Computed values

* potassium ytterbium selenide in R-3m: r2SCAN+rVV10 free-carrier plasma energy without interband screening 1.33 eV, ħω of the lowest plasmon 12.89 eV, fraction of incident sunlight absorbed by an opaque specimen 83 %, visible light transmittance of a 10 nm film 94 %, average interband dielectric loss factor ε″ over the 800–2500 nm band 3.1
* Al8 Y3 Zr1 in R3m: r2SCAN free-carrier plasma energy without interband screening 2.84 eV, lowest unscreened intraband plasma energy over electric-field directions 2.37 eV, ħω of the lowest plasmon 15.02 eV, fraction of incident sunlight absorbed by an opaque specimen 42 %, visible light transmittance of a 10 nm film 15 %, hyperbolic window width 0.00 eV
* Pd9 Sb2 Zn1 in P4/mmm: r2SCAN free-carrier plasma energy without interband screening 2.07 eV, localised surface plasmon Q factor (−ε1/ε2) for 633 nm light 0.16, fraction of incident sunlight absorbed by an opaque specimen 35 %, visible light transmittance of a 10 nm film 14 %, hyperbolic window width 0.00 eV, average interband dielectric loss factor ε″ over the 800–2500 nm band 52
* Ti2Co3In in P4/mmm: r2SCAN free-carrier plasma energy without interband screening 3.16 eV, lowest unscreened intraband plasma energy over electric-field directions 1.37 eV, ħω of the lowest plasmon 14.64 eV, fraction of incident sunlight absorbed by an opaque specimen 48 %, visible light transmittance of a 10 nm film 17 %, hyperbolic window width 0.21 eV
* Sr2Ca2Pt3 in R-3m: r2SCAN free-carrier plasma energy without interband screening 2.38 eV, ħω of the lowest plasmon 10.34 eV, fraction of incident sunlight absorbed by an opaque specimen 46 %, visible light transmittance of a 10 nm film 27 %, hyperbolic window width 0.00 eV, average interband dielectric loss factor ε″ over the 800–2500 nm band 29
* C3 N1 S3 Sc8 in R-3m: r2SCAN free-carrier plasma energy without interband screening 2.58 eV, lowest unscreened intraband plasma energy over electric-field directions 2.26 eV, ħω of the lowest plasmon 13.16 eV, fraction of incident sunlight absorbed by an opaque specimen 66 %, visible light transmittance of a 10 nm film 44 %, hyperbolic window width 0.00 eV
* PtCuAl4 in P4/mmm: r2SCAN free-carrier plasma energy without interband screening 7.62 eV, lowest unscreened intraband plasma energy over electric-field directions 7.32 eV, ħω of the lowest plasmon 2.56 eV, energy width of the transparent range above the plasmon 0.00 eV, localised surface plasmon Q factor (−ε1/ε2) for 633 nm light 2.6, fraction of incident sunlight absorbed by an opaque specimen 24 %
* YScSbSe in R3m: r2SCAN+rVV10 free-carrier plasma energy without interband screening 2.48 eV, lowest unscreened intraband plasma energy over electric-field directions 2.00 eV, ħω of the lowest plasmon 15.96 eV, interband transition threshold 0.49 eV, fraction of incident sunlight absorbed by an opaque specimen 59 %, visible light transmittance of a 10 nm film 37 %
* Ge4 La3 Pd2 Zn2 in Immm: r2SCAN free-carrier plasma energy without interband screening 2.69 eV, lowest unscreened intraband plasma energy over electric-field directions 1.79 eV, ħω of the lowest plasmon 13.21 eV, fraction of incident sunlight absorbed by an opaque specimen 50 %, visible light transmittance of a 10 nm film 24 %, hyperbolic window width 0.00 eV
* Mg8 Y3 in R-3m: r2SCAN free-carrier plasma energy without interband screening 3.29 eV, ħω of the lowest plasmon 11.34 eV, localised surface plasmon Q factor (−ε1/ε2) for 633 nm light 0.28, fraction of incident sunlight absorbed by an opaque specimen 38 %, visible light transmittance of a 10 nm film 25 %, hyperbolic window width 0.00 eV
* Ni2AuTe3 in P-3m1: r2SCAN free-carrier plasma energy without interband screening 3.15 eV, lowest unscreened intraband plasma energy over electric-field directions 2.73 eV, ħω of the lowest plasmon 17.12 eV, localised surface plasmon Q factor (−ε1/ε2) for 633 nm light 0.28, fraction of incident sunlight absorbed by an opaque specimen 39 %, visible light transmittance of a 10 nm film 21 %
* YbCu4Ag in F-43m: r2SCAN free-carrier plasma energy without interband screening 4.37 eV, ħω of the lowest plasmon 9.90 eV, localised surface plasmon Q factor (−ε1/ε2) for 633 nm light 0.52, fraction of incident sunlight absorbed by an opaque specimen 33 %, visible light transmittance of a 10 nm film 34 %, average interband dielectric loss factor ε″ over the 800–2500 nm band 42